Calculated properties

MgBeSn2P4 [I-4] by DFT (r2SCAN) (remark: signs depend on the cell's orientation) -> electronic contribution to the Pockels coefficient r<sub>63</sub> -2.00 pm/V, electronic contribution to the Pockels coefficient r<sub>41</sub> -1.99 pm/V, electronic contribution to the Pockels coefficient r<sub>13</sub> -0.93 pm/V, electronic contribution to the Pockels coefficient r<sub>51</sub> -0.92 pm/V